Calculated properties

At the r²SCAN+U level, Cu2MgMn4(PO4)6 [P1] shows a valence band effective density of states N_v at room temperature of 2.3e+20 per cm³, a separation of the two highest valence bands in the VBM spin channel of 0.04 eV and an E_VBM − E_VBM(opposite spin) of 0.35 eV.

At the r2SCAN meta-GGA level, osmium ditelluride [Pnnm] shows a Δa/a_0 in percent at a ΔV/V_0 of 1% of 0.41, a relative change in lattice constant b (%) for a volume expansion of 1% of 0.29 and a per cent change in c-axis length for a unit-cell volume change of 1 per cent of 0.30.